DFT results

| Formula | Space group | Method | Result |
|---|---|---|---|
| La$_{8}$ZnGa$_{2}$ | C2/m, #12 | DFT (r2SCAN) | reflectance (450 nm) 66 %; reflectance (550 nm) 65 %; reflectance (633 nm) 66 %; reflectance (650 nm) 66 % |
| NaAg$_{2}$TcF$_{8}$ | P2/m, #10 | r2SCAN+rVV10 | distance to the next valence band of its spin 0.31 eV |